Simulation summary

Compound & Symmetry & Method & Result \\
\hline
Kr (krypton) & Fm$\bar{3}$m, #225 & HSE06+D3 & unit cell volume (4 atoms) 218.2 Å³ \\
Y8Co3CuS4 & Cm & r2SCAN meta-GGA & unit cell volume 670.5 Å³; number of formula units Z 2 \\
Zn$_{4}$MnS$_{5}$ & P3m1, #156 & r2SCAN meta-GGA & unit cell volume 399.0 Å³; number of formula units Z 2 \\
TiNbN$_{2}$ & I4$_{1}$/amd, #141 & GGA-PBE & unit cell volume (Z = 4) 163.1 Å³ \\
ZnCuO2 & P4/mmm & GGA-PBEsol & unit cell volume 37.64 Å³; number of atoms in the cell 4 \\
1T-Sc2CCl2 & P-3m1 & r2SCAN meta-GGA & unit cell volume 93.70 Å³; number of atoms in the cell 5 \\
In2BAlN4 & I-4 & GGA-PBE & unit cell volume 182.5 Å³; number of atoms in the cell 16 \\
AlIn$_{2}$P$_{2}$As & Cm, #8 & MACE-MPA-0 (machine-learned potential) & unit cell volume 607.9 Å³; number of atoms in the cell 24 \\
Rh$_{2}$Co$_{4}$CuAl$_{7}$ & Amm2, #38 & GGA-PBEsol & unit cell volume 337.9 Å³; number of atoms in the cell 28; volume per atom 12.07 Å³ \\
La$_{8}$P$_{4}$SeS$_{2}$ & C2/m, #12 & HSE06 hybrid DFT & unit cell volume (Z = 2) 854.7 Å³ \\
WVMoCr & P4mm & GGA-PBEsol & unit cell volume (4 atoms) 55.16 Å³; volume per atom 13.79 Å³ \\
GaAl$_{3}$N$_{4}$ & Amm2, #38 & r2SCAN meta-GGA & unit cell volume 170.6 Å³; number of formula units Z 2; volume per atom 10.66 Å³ \\
CsVBr$_{6}$ & C2/m, #12 & GGA-PBEsol & unit cell volume 537.4 Å³; number of formula units Z 2 \\
Co$_{2}$Ag$_{2}$Cu & R3m, #160 & EAM (force field) & unit cell volume (hexagonal axes, Z = 3) 209.2 Å³ \\
YGa2 & P6/mmm & DFT-LDA & unit cell volume 58.57 Å³; number of formula units Z 1 \\
CuNiS$_{2}$ & P6$_{3}$/mmc, #194 & GGA-PBEsol & unit cell volume (8 atoms) 127.3 Å³ \\
Cd$_{3}$ZnTe$_{4}$ & P$\bar{4}$3m, #215 & Stillinger-Weber (force field) & unit cell volume (8 atoms) 260.1 Å³ \\
NaLi$_{2}$As & Fm$\bar{3}$m, #225 & GGA-PBEsol & unit cell volume (16 atoms) 260.0 Å³ \\
Ta$_{8}$N & P4$_{2}$/mnm, #136 & r2SCAN meta-GGA & unit cell volume (Z = 2) 299.1 Å³ \\
RaSe$_{3}$S$_{4}$ & P3, #143 & r2SCAN+rVV10 & unit cell volume 693.1 Å³; number of formula units Z 3 \\
spinel cadmium indium sulfide & - & LAK & unit cell volume 1346 Å³; number of atoms in the cell 56; volume per atom 24.03 Å³ \\
Mn$_{2}$SbO$_{4}$ & P$\bar{1}$, #2 & PBE+U & unit cell volume 216.9 Å³; number of formula units Z 2 \\
TaMnPt$_{2}$ & P4/mmm, #123 & r2SCAN meta-GGA & unit cell volume 61.84 Å³; number of atoms in the cell 4 \\
B2Al5P2As5 & R3m & PBE+D3 & unit cell volume (hexagonal axes) 832.1 Å³; number of formula units Z 3; volume per atom 19.81 Å³ \\